r2SCAN meta-GGA gives BaIr3P2 [P6/mmm, no. 191] a unit cell volume (6 atoms) of 102.6 Å³. r2SCAN+rVV10 predicts that AlTeI [C2/m] has a unit cell volume (12 atoms) of 432.0 Å³. r2SCAN meta-GGA gives YCu3Al2 [Cmmm, no. 65] a cell volume V of 187.9 Å³, a number of formula units Z of 2 and a volume per atom of 15.66 Å³. r2SCAN meta-GGA predicts that InNbO4 [Pnc2, no. 30] has a unit cell volume of 145.9 Å³, a number of formula units Z of 2 and a volume per atom of 12.16 Å³. PET-OMAD-S (machine-learned potential) gives LiIn2Te3I [Cm] a unit cell volume of 491.0 Å³ and a number of formula units Z of 2. DFT (PBE) gives orthorhombic perovskite BaTiO3 a unit cell volume of 133.7 Å³ and a number of atoms in the cell of 10. r2SCANh gives PoTe15O48 [R-3] a unit-cell volume (hexagonal axes) of 2210 Å³ and a number of atoms in the cell of 192. HSE06 hybrid DFT gives Rh3Zn [P6_3/mmc, no. 194] a conventional cell volume (8 atoms) of 108.6 Å³ and a volume per atom of 13.58 Å³. PBE+D3(BJ) predicts that alpha-CsHF2 [I4/mcm] has a conventional cell volume (16 atoms) of 305.7 Å³. DFT (PBEsol) predicts that MgHgSi2As3P [P1, no. 1] has a volume of the conventional unit cell (8 atoms) of 182.1 Å³ and a volume per atom of 22.77 Å³. r2SCAN meta-GGA predicts that ZrNiAs [Pnma] has a conventional cell volume (12 atoms) of 183.7 Å³. BEEF-vdW predicts that Ta2CrFe [P4/mmm, no. 123] has a unit-cell volume of 58.34 Å³ and a number of atoms in the cell of 4. HSE06 hybrid DFT gives Ir2(SO4)3 [P2_1/c, no. 14] a cell volume (Z = 4) of 815.3 Å³. PBE+D4 gives InAlSb2 [I-42d, no. 122] a unit cell volume of 512.2 Å³, a number of formula units Z of 4 and a volume per atom of 32.01 Å³. rSCAN gives MoSi3C4 [P3m1, no. 156] a conventional cell volume of 87.35 Å³ and a number of atoms in the cell of 8. r2SCAN meta-GGA gives BaGeS2 [Pm, no. 6] a cell volume of 105.8 Å³ and a number of atoms in the cell of 4. PBE+D3 predicts that In2AlGaS6 [R3] has a volume of the conventional unit cell (hexagonal axes) of 600.5 Å³ and a number of atoms in the cell of 30. TM predicts that ScHf5 [P-62m, no. 189] has a unit cell volume (6 atoms) of 132.4 Å³ and a volume per atom of 22.06 Å³. PBE+U predicts that Rb3CoNi2F9 [P63/mmc] has a volume of the conventional unit cell (Z = 2) of 446.4 Å³ and a volume per atom of 14.88 Å³. DFT (PBEsol) predicts that bct Sn [I4/mmm] has a unit cell volume of 52.48 Å³, a number of atoms in the cell of 2 and a volume per atom of 26.24 Å³. r2SCAN+rVV10 gives TlAgO2 [R-3m] a unit cell volume (hexagonal axes, Z = 3) of 192.4 Å³. r2SCAN meta-GGA gives MgCu8Zn2 [Immm, no. 71] a unit-cell volume (22 atoms) of 280.5 Å³. MS-B86bl predicts that Zr2Nb2CN3 [Cmmm, no. 65] has a unit cell volume (16 atoms) of 186.0 Å³ and a volume per atom of 11.63 Å³. DFT-LDA predicts that AgScIrPt [F-43m, no. 216] has a cell volume of 249.8 Å³, a number of formula units Z of 4 and a volume per atom of 15.61 Å³. BEEF-vdW predicts that Pt4Pd3In [I4/mmm] has a unit cell volume (16 atoms) of 261.3 Å³. DFT (PBE) predicts that L12 TaCo3 has a unit cell volume of 48.25 Å³ and a number of atoms in the cell of 4. PW91 predicts that wurtzite AlAs [P6_3mc, no. 186] has a unit cell volume (4 atoms) of 93.97 Å³. r2SCAN meta-GGA predicts that Sc4BN5 [Cc] has a conventional cell volume (Z = 16) of 1730 Å³. r2SCAN meta-GGA gives MgZnSnO4 [Imma, no. 74] a unit cell volume of 320.9 Å³, a number of atoms in the cell of 28 and a volume per atom of 11.46 Å³. r2SCAN meta-GGA predicts that InAl3As3N [Pm] has a unit-cell volume (8 atoms) of 162.0 Å³. MACE-MPA-0 (machine-learned potential) gives BaZnO2 [P3_121, no. 152] a volume of the unit cell (Z = 3) of 211.7 Å³ and a volume per atom of 17.64 Å³. r2SCAN meta-GGA predicts that Zr6PbBi [Pm-3] has a cell volume (Z = 1) of 184.1 Å³ and a volume per atom of 23.01 Å³.